Computed values

LiZrPtIn [F-43m]
functional: HSE
theoretical minimum direct band gap: 2.113 eV

CeGa$_3$(BO$_3$)$_4$ [R32]
functional: r2SCAN+U
Ce atomic magnetic moment μ(Ce): 0.95 Bohr magnetons

Ba5Sr [Cm]
functional: r²SCAN
Sr-site V$_{zz}$: 1.67 ×10²¹ V/m²
asymmetry parameter η of the Sr EFG tensor: 0.35
Sr quadrupolar coupling constant C$_Q$ (absolute value): 12.3 MHz
Sr NQR frequency ν$_{NQR}$ (highest line): 2.03 MHz

Ag$_6$SnBi [Pmm2]
functional: Meep, on r2SCAN
193 nm extinction ratio as a wire-grid polarizer: 7.4 dB
transmission of the wire grid at 193 nm: 21 %

In$_3$Al$_2$As$_4$Sb(010) [Imm2], 8.5 Å film
functional: HSEsol+SOC
CBM depth below vacuum: 3.88 eV

MgGeAs$_2$ [I-42d], interstitial Ge
functional: r2SCAN with HSE06 band edges
remark: further charges may be stable
zero-phonon line for electron capture in charge state +2: 0.76 eV
lattice reorganization energy λ (e⁻ capture, initial q = +2): 0.33 eV
mean phonon energy ħω for electron capture at q = +2: 12 meV
lower limit of the Huang-Rhys parameter for electron capture at q = +2: 27.3
configuration-coordinate crossing-point barrier for electron capture by the +2 charge state: 0.14 eV
E$_{em}$ (radiative e⁻ capture, initial charge +2): 0.43 eV

ScZrRuFe [F-43m]
functional: GGA-PBEsol
ΔE$_f$: -0.39 eV atom⁻¹

Ba4IrO6 [R-3c]
functional: HSE
theoretical band gap E$_g$: 1.15 eV